First-principles data

Within r2SCAN+rVV10, LaAuBi (P63/mmc) is found to have a number of 5d electrons per lanthanum atom in filled states of 2.1, a mean energy of the filled lanthanum 5d states measured from the Fermi level of -2.69 eV, a number of 4f electrons per lanthanum atom in filled states of 0.2, a mean energy of the filled lanthanum 4f states measured from the Fermi level of -2.11 eV, a number of 5d electrons per gold atom in filled states of 9.6 and a mean energy of the filled gold 5d states measured from the Fermi level of -4.93 eV.